First-principles data

crystal; symmetry; case; functional; remark; result
LaSb5O12; R-3m; S on O's site, site 18h at 0.13 0.87 0.72; r²SCAN with HSE06 band edges; further charges may be stable; "trap level E_t − E_v (+4/0) 1.27 eV; trap depth E_c − E_t (+4/0) 3.43 eV"
AgAlTe₂ (silver aluminum ditelluride); I4̄2d; antisite aluminum on the tellurium sublattice; HSE06 hybrid DFT; -; "trap level E_t − E_v (+1/0) 0.60 eV; donor ionization energy (+1/0) 1.52 eV; acceptor ionization energy (0/−1) 0.94 eV; trap depth E_c − E_t (0/−1) 1.17 eV"
Te₂O₅ (tellurium pentoxide); P2₁; hydrogen interstitial; HSE06 hybrid DFT; -; "trap level E_t − E_v (+1/−1) 2.22 eV; trap depth E_c − E_t (+1/−1) 0.95 eV"
Cu₃La₃Sb₄; I4̄3d; antimony interstitial; r²SCAN with HSE06 band edges; -; "trap level E_t − E_v (+1/0) 0.53 eV; donor ionization energy (+1/0) 0.01 eV"
MgSe₂Zn; Cm; nitrogen substituting for selenium, site 2a at 0.44 0 0.8; r²SCAN+rVV10 with HSE06 band edges; further charges may be stable; "acceptor ionization energy (0/−1) 0.50 eV; trap depth E_c − E_t (0/−1) 2.50 eV"
chalcopyrite As₂BeGe; -; carbon substituting for arsenic; HSE06 hybrid DFT; -; "acceptor ionization energy (0/−1) 0.04 eV; trap depth E_c − E_t (0/−1) 1.26 eV"
PbTiO₃ (lead(II) titanate); C2/c; oxygen vacancy defect, site 8f at 0.1 0.32 0.42; r²SCAN with HSE06 band edges; further charges may be stable; "trap level E_t − E_v (+2/0) 2.98 eV; trap depth E_c − E_t (+2/0) 0.88 eV"
scheelite-type calcium wolframate; -; antisite calcium on the tungsten sublattice; r²SCAN with HSE06 band edges; further charges may be stable; "acceptor ionization energy (0/−1) 2.07 eV; trap depth E_c − E_t (0/−1) 3.62 eV; trap level E_t − E_v (−1/−2) 2.51 eV; trap depth E_c − E_t (−1/−2) 3.18 eV; trap level E_t − E_v (−2/−4) 2.74 eV; trap depth E_c − E_t (−2/−4) 2.95 eV"
bixbyite In2O3; Ia-3; Sn on In's site next to Zn on In's site; HSE06 hybrid DFT; -; "trap level E_t − E_v (+1/0) 0.50 eV; donor ionization energy (+1/0) 2.10 eV"
C₃H₃InO₆ (indium(III) formate); P6₃; hydrogen interstitial; r²SCAN+rVV10 with HSE06 band edges; -; "trap level E_t − E_v (+1/−1) 3.88 eV; trap depth E_c − E_t (+1/−1) 2.93 eV"
double perovskite O₆SbSmSr₂; -; antisite antimony on the samarium sublattice; r²SCAN with HSE06 band edges; "further charges may be stable; 4f levels left out"; "trap level E_t − E_v (+2/0) 2.99 eV; trap depth E_c − E_t (+2/0) 2.64 eV"
O₃Sr₂Zn; Pnma; strontium interstitial; HSE06 hybrid DFT; further charges may be stable; "trap level E_t − E_v (+2/+1) 4.19 eV; trap depth E_c − E_t (+2/+1) 0.11 eV; trap level E_t − E_v (+1/0) 4.27 eV; donor ionization energy (+1/0) 0.03 eV"
GeRhTe; Pbca; hydrogen interstitial; r²SCAN with HSE06 band edges; -; "trap level E_t − E_v (+1/0) 0.65 eV; donor ionization energy (+1/0) 0.01 eV"
ZnRh₂O₄ (zinc rhodate); Fd3̄m; oxygen interstitial; DD-RSH-CAM; further charges may be stable; "acceptor ionization energy (0/−1) 3.04 eV; trap depth E_c − E_t (0/−1) 0.65 eV; trap level E_t − E_v (−1/−2) 3.64 eV; trap depth E_c − E_t (−1/−2) 0.05 eV"
CuAu-I ordered As₂GaIn; P4̄m2; indium vacancy defect, an ordered alloy; r2SCAN meta-GGA; "v_In can rearrange into a lower defect; at or just beyond a band edge in HSE06"; trap level E_t − E_v (−2/−3) 0.50 eV
BF₂KO; P2₁/c; potassium vacancy defect, site 4e at 0.1 0.09 0.43; HSE06 hybrid DFT; further charges may be stable; "acceptor ionization energy (0/−1) 0.98 eV; trap depth E_c − E_t (0/−1) 7.13 eV"
TiGeO4; Cmmm; Sb on Ge's site; r²SCAN with HSE06 band edges; further charges may be stable; trap level E_t − E_v (+1/0) 2.78 eV
Ge₄SeTe₃; R3m; tellurium vacancy defect; DD-RSH-CAM; further charges may be stable; "trap level E_t − E_v (0/−2) 0.02 eV; trap depth E_c − E_t (0/−2) 0.33 eV"
CaGa₂O₄ (monocalcium gallate); Pna2₁; calcium interstitial; r²SCAN with HSE06 band edges; further charges may be stable; "trap level E_t − E_v (+2/+1) 4.72 eV; trap depth E_c − E_t (+2/+1) 0.15 eV; trap level E_t − E_v (+1/0) 4.83 eV; donor ionization energy (+1/0) 0.04 eV"
B₂BiO₆Sc; R3̄; tin substituting for bismuth; DD-RSH-CAM; -; "trap level E_t − E_v (+1/−1) 3.43 eV; trap depth E_c − E_t (+1/−1) 2.93 eV"
huntite (C₄CaMg₃O₁₂); -; oxygen vacancy defect, site 18f at 0.01 0.21 0.18; r²SCAN with HSE06 band edges; further charges may be stable; "trap level E_t − E_v (+2/0) 2.55 eV; trap depth E_c − E_t (+2/0) 4.48 eV; acceptor ionization energy (0/−1) 5.77 eV; trap depth E_c − E_t (0/−1) 1.26 eV; trap level E_t − E_v (−1/−2) 6.49 eV; trap depth E_c − E_t (−1/−2) 0.54 eV"
CaCrO₄ (calcium chromate(VI)); I4₁/amd; yttrium substituting for calcium; r²SCAN with HSE06 band edges; "further charges may be stable; Its formation energy is below zero at every Fermi level, so either the crystal takes up this defect in bulk, or a competing phase that would limit it isn't listed"; "trap level E_t − E_v (+1/0) 2.57 eV; donor ionization energy (+1/0) 1.13 eV"
O₀.₆₆₆₇Si₀.₃₃₃₃ glass; -; fluorine substituting for oxygen, mean over sites; r2SCAN meta-GGA; "the same calculation in HSE06 failed its lab check; a learned potential made the glass"; "trap level E_t − E_v (+1/0) 3.79 eV; acceptor ionization energy (0/−1) 4.26 eV; trap level E_t − E_v (+1/−1) 4.03 eV"
Al₀.₅N₀.₅ glass; -; niobium substituting for aluminum, mean over sites; r2SCAN meta-GGA; "the same calculation in HSE06 failed its lab check in oxides; a learned potential made the glass"; "trap level E_t − E_v (+2/+1) 1.08 eV; trap level E_t − E_v (+1/0) 1.95 eV; acceptor ionization energy (0/−1) 2.72 eV"